## rock-salt lithium chloride (LiCl)
PET-OMAD-S (machine-learned potential) results
linear CTE α_avg (300 K): 46.68 ppm/°C
Grüneisen γ(300 K): 2.076
C_p(300 K): 49.98 J/(mol K)
entropy at 298.15 K: 58.22 J/(mol K)
experiment: linear thermal expansion coefficient 44.7 10⁻⁶/K (NaCl structure, 288 K, X-ray), Grüneisen parameter 1.54 (expansion), heat capacity 47.99 J/(mol K) (298 K), standard entropy 59.3 J/(mol K) (cubic, 298 K)

## cubic cadmium selenide (CdSe) [F-43m, #216]
PET-OMAD-S (machine-learned potential) results
linear CTE α_avg (300 K): 3.264 ppm/°C
Grüneisen γ(300 K): 0.354
C_p(300 K): 48.20 J/(mol K)
entropy at 298.15 K: 86.46 J/(mol K)
experiment: CdSe (P63mc): linear thermal expansion coefficient 3.8 10⁻⁶/K (300 K); CdSe (wurtzite, P63mc): heat capacity 49.6 J/(mol K) (298 K); CdSe (α, P63mc): standard entropy 84.1 J/(mol K) (298.15 K, second-law evaluation of vapour pressures, Knudsen torsion effusion)

## ordered Al0.75Ga0.25Sb [P-43m, #215]
DFT (PBEsol) results
linear CTE α_avg (300 K): 4.587 ppm/°C
Grüneisen γ(300 K): 0.561
C_p(300 K): 46.16 J/(mol K)
entropy at 298.15 K: 69.28 J/(mol K)

## body-centered cubic niobium (Nb), under 2 GPa pressure
DFT (PBEsol) results
linear CTE α_avg (300 K): 7.028 ppm/°C
Grüneisen γ(300 K): 1.676
C_p(300 K): 25.02 J/(mol K)
entropy at 298.15 K: 35.10 J/(mol K)
experiment: Nb (Im-3m) at ambient pressure: Grüneisen parameter 1.68, heat capacity 24.6 J/(mol K) (standard conditions), standard entropy 8.73 cal/(mol K) (298.15 K); Nb (bcc, Im-3m) at ambient pressure: linear thermal expansion coefficient 7.2 10⁻⁶/K (273 to 373 K)